{"compound": "Cd2Pd6B", "space_group": "Fm-3m", "method": "PET-MAD-S 1.6 (machine-learned potential)", "cell volume (36 atoms) [Å³]": 540.3, "volume per atom [Å³]": 15.01}
{"compound": "Al4PAs3", "space_group": "Amm2", "method": "SevenNet-l3i5 (machine-learned potential)", "conventional cell volume [Å³]": 363.5, "number of formula units Z": 2}
{"compound": "CuGeAsSe", "space_group": "R3m", "method": "vdW-DF-cx", "volume of the conventional unit cell (hexagonal axes) [Å³]": 269.2, "number of formula units Z": 3, "volume per atom [Å³]": 22.43}
{"compound": "Ca2Pt3Si", "space_group": "R-3m", "method": "PBEsol", "cell volume (hexagonal axes, 18 atoms) [Å³]": 316.6}
{"compound": "Al7As4Sb3", "space_group": "R3m", "method": "PET-OMat-S+D3(BJ) (machine-learned potential)", "cell volume V (hexagonal axes, Z = 3) [Å³]": 1067, "volume per atom [Å³]": 25.41}
{"compound": "Ca4MgAg", "space_group": "P4/mmm", "method": "r2SCAN", "unit cell volume [Å³]": 197.8, "number of atoms in the cell": 6}
{"compound": "Li2Cu5Zn5", "space_group": "C2/m", "method": "r2SCAN", "unit cell volume (24 atoms) [Å³]": 300.0, "volume per atom [Å³]": 12.50}
{"compound": "rhombohedral barium titanate", "method": "rigid-ion Morse (force field)", "remark": "doubtful", "unit cell volume (hexagonal axes) [Å³]": 192.3, "number of atoms in the cell": 15, "volume per atom [Å³]": 12.82}
{"compound": "α-SnS", "space_group": "Pnma", "method": "HISS", "volume of the conventional unit cell (Z = 4) [Å³]": 202.0, "volume per atom [Å³]": 25.25}
{"compound": "beta-brass (CuZn)", "space_group": "Pm-3m", "method": "PBEsol", "volume of the unit cell (Z = 1) [Å³]": 24.76}
{"compound": "AuOF", "space_group": "R-3", "method": "r2SCAN", "unit cell volume (hexagonal axes) [Å³]": 962.8, "number of atoms in the cell": 54}
{"compound": "AgTiS2", "space_group": "P63/mmc", "method": "r2SCAN", "volume of the unit cell (Z = 2) [Å³]": 154.0}
{"compound": "NiCu5", "space_group": "P-6m2", "method": "r2SCAN", "unit-cell volume (6 atoms) [Å³]": 67.47}
{"compound": "HfSSe", "space_group": "P3m1", "method": "optB88-vdW", "unit cell volume (3 atoms) [Å³]": 72.01}
{"compound": "Ti5Ru6Sb3", "space_group": "R3m", "method": "r2SCAN", "unit cell volume (hexagonal axes, Z = 3) [Å³]": 706.9, "volume per atom [Å³]": 16.83}
{"compound": "Mg2Pb5S4Se3", "space_group": "R3m", "method": "LDA", "unit cell volume (hexagonal axes) [Å³]": 993.9, "number of formula units Z": 3}
{"compound": "Li3SrVN3", "space_group": "R-3", "method": "r2SCAN", "unit-cell volume (hexagonal axes) [Å³]": 577.9, "number of atoms in the cell": 48}
{"compound": "Bi4Sb2Se3", "space_group": "P-3m1", "method": "MACE-MPA-0+D3(BJ) (machine-learned potential)", "volume of the unit cell [Å³]": 267.1, "number of atoms in the cell": 9, "volume per atom [Å³]": 29.68}
{"compound": "MnCoNi2", "space_group": "Pmm2", "method": "PBEsol", "unit cell volume (12 atoms) [Å³]": 126.7, "volume per atom [Å³]": 10.56}
{"compound": "RuRhCo2Al4", "space_group": "I4/mmm", "method": "HSE06", "unit cell volume (Z = 2) [Å³]": 194.5}
{"compound": "UB2", "space_group": "P6/mmm", "method": "optB86b-vdW", "unit cell volume (Z = 1) [Å³]": 33.00, "volume per atom [Å³]": 11.00}
{"compound": "magnesium sulfate (MgSO4)", "space_group": "I41/amd", "method": "r2SCAN", "unit-cell volume [Å³]": 244.4, "number of atoms in the cell": 24}
{"compound": "Nb4V2C3", "space_group": "C2/m", "method": "PBE", "volume of the unit cell [Å³]": 237.5, "number of formula units Z": 2}
{"compound": "KAuC2", "space_group": "P4/mmm", "method": "r2SCAN", "volume of the conventional unit cell (4 atoms) [Å³]": 93.88}
{"compound": "Cd3SeTe2", "space_group": "P-6m2", "method": "PBEsol", "unit-cell volume (Z = 1) [Å³]": 155.3}
{"compound": "SiO2", "space_group": "C2", "method": "LDA", "conventional cell volume (Z = 8) [Å³]": 396.5}
{"compound": "cubic LiWO3", "space_group": "Pm-3m", "method": "r2SCAN", "volume of the unit cell [Å³]": 57.55, "number of atoms in the cell": 5}
{"compound": "Sm6Os5Be7", "space_group": "P63/mcm", "method": "r2SCAN", "cell volume [Å³]": 597.6, "number of atoms in the cell": 36}
{"compound": "Sn4TiS2Se8", "space_group": "P3m1", "method": "rev-vdW-DF2", "unit-cell volume (Z = 1) [Å³]": 372.7, "volume per atom [Å³]": 24.85}
{"compound": "Zn2TeS", "space_group": "Cm", "method": "r2SCAN", "unit cell volume [Å³]": 380.0, "number of formula units Z": 4}
{"compound": "K3AuSn4", "space_group": "Pmmn", "method": "r2SCAN", "unit cell volume (16 atoms) [Å³]": 581.4}
{"compound": "YSc2Ga3N6", "space_group": "P-3m1", "method": "rVV10", "volume of the conventional unit cell (Z = 1) [Å³]": 137.1}